First-principles data

HfRhZn3 [P21/m] by r2SCAN => hull distance 70 meV per atom, cohesive energy of the solid 3.66 eV atom⁻¹, electronic DOS g(E_F) 0.24 per eV per atom, bare linear specific-heat coefficient γ_b 2.80 mJ/(mol K²), D_calc 10.31 g/cc, formation enthalpy with spin-orbit coupling -0.414 eV atom⁻¹
cubic AlZnCoHf [F-43m] by r2SCAN => hull distance 110 meV per atom, cohesive energy of the solid 4.38 eV atom⁻¹, electronic DOS g(E_F) 0.18 per eV per atom, bare linear specific-heat coefficient γ_b 1.68 mJ/(mol K²), D_calc 9.37 g/cc, formation enthalpy with spin-orbit coupling -0.346 eV atom⁻¹
monoclinic Au2Y3Si4 [C2/m] by r2SCAN => hull distance 0.0 meV per atom, cohesive energy of the solid 5.09 eV atom⁻¹, electronic DOS g(E_F) 0.37 per eV per atom, bare linear specific-heat coefficient γ_b 7.92 mJ/(mol K²), D_calc 7.07 g/cc, formation enthalpy with spin-orbit coupling -0.904 eV atom⁻¹
hexagonal InSc4GeC2 [P-6m2] by r2SCAN => hull distance 15 meV per atom, cohesive energy of the solid 5.42 eV atom⁻¹, electronic DOS g(E_F) 0.26 per eV per atom, bare linear specific-heat coefficient γ_b 4.88 mJ/(mol K²), D_calc 4.61 g/cc
monoclinic Ga3Co2Y2 [C2/m] by r2SCAN => hull distance 97 meV per atom, cohesive energy of the solid 4.20 eV atom⁻¹, electronic DOS g(E_F) 0.60 per eV per atom, bare linear specific-heat coefficient γ_b 9.94 mJ/(mol K²), D_calc 6.84 g/cc
tetragonal ZnFe2MoN [P4/mmm] by r2SCAN => hull distance 137 meV per atom, cohesive energy of the solid 4.34 eV atom⁻¹, electronic DOS g(E_F) 0.53 per eV per atom, bare linear specific-heat coefficient γ_b 6.20 mJ/(mol K²), D_calc 8.00 g/cc
tetragonal Rh5CoLa8 [I-4] by r2SCAN => hull distance 48 meV per atom, cohesive energy of the solid 5.11 eV atom⁻¹, electronic DOS g(E_F) 0.73 per eV per atom, bare linear specific-heat coefficient γ_b 23.9 mJ/(mol K²), D_calc 7.80 g/cc
tetragonal Ir4CoV4 [I4/mmm] by r2SCAN => hull distance 122 meV per atom, cohesive energy of the solid 6.18 eV atom⁻¹, electronic DOS g(E_F) 0.72 per eV per atom, bare linear specific-heat coefficient γ_b 15.30 mJ/(mol K²), D_calc 14.26 g/cc, formation enthalpy with spin-orbit coupling -0.419 eV atom⁻¹
orthorhombic CrVP [Ima2] by r2SCAN => hull distance 15 meV per atom, cohesive energy of the solid 4.49 eV atom⁻¹, electronic DOS g(E_F) 0.56 per eV per atom, bare linear specific-heat coefficient γ_b 3.96 mJ/(mol K²), D_calc 6.23 g/cc
orthorhombic Ni2Sc6Si [Immm] by r2SCAN => hull distance 39 meV per atom, cohesive energy of the solid 4.66 eV atom⁻¹, electronic DOS g(E_F) 0.68 per eV per atom, bare linear specific-heat coefficient γ_b 14.49 mJ/(mol K²), D_calc 3.97 g/cc
CuSi2P3 [Imm2] by r2SCAN => hull distance 5 meV per atom, cohesive energy of the solid 4.17 eV atom⁻¹, electronic DOS g(E_F) 0.05 per eV per atom, bare linear specific-heat coefficient γ_b 0.72 mJ/(mol K²), D_calc 3.30 g/cc
tetragonal Bi2AlHf4 [I4/mcm] by r2SCAN => hull distance 12 meV per atom, cohesive energy of the solid 5.10 eV atom⁻¹, electronic DOS g(E_F) 0.65 per eV per atom, bare linear specific-heat coefficient γ_b 10.71 mJ/(mol K²), D_calc 11.85 g/cc, formation enthalpy with spin-orbit coupling -0.283 eV atom⁻¹
ScC [Pnma] by r2SCAN => hull distance 8 meV per atom, cohesive energy of the solid 6.41 eV atom⁻¹, electronic DOS g(E_F) 0.27 per eV per atom, bare linear specific-heat coefficient γ_b 1.28 mJ/(mol K²), D_calc 3.81 g/cc [experiment: ScC (Fm-3m): Sommerfeld coefficient 6 mJ/(mol K²) (low-temperature specific heat); ScC (hexagonal): density 3.577 g/cm³ (X-ray)]
monoclinic CuRh3V2 [P2/m] by r2SCAN => hull distance 80 meV per atom, cohesive energy of the solid 5.22 eV atom⁻¹, electronic DOS g(E_F) 0.73 per eV per atom, bare linear specific-heat coefficient γ_b 10.32 mJ/(mol K²), D_calc 9.84 g/cc
monoclinic Pt3Sr3Ge [C2/m] by r2SCAN => hull distance 68 meV per atom, cohesive energy of the solid 4.63 eV atom⁻¹, electronic DOS g(E_F) 0.38 per eV per atom, bare linear specific-heat coefficient γ_b 6.30 mJ/(mol K²), D_calc 8.75 g/cc, formation enthalpy with spin-orbit coupling -0.835 eV atom⁻¹
tetragonal MnCu4S5 [I-4] by r2SCAN => hull distance 21 meV per atom, cohesive energy of the solid 3.80 eV atom⁻¹, electronic DOS g(E_F) 0.66 per eV per atom, bare linear specific-heat coefficient γ_b 15.6 mJ/(mol K²), D_calc 4.40 g/cc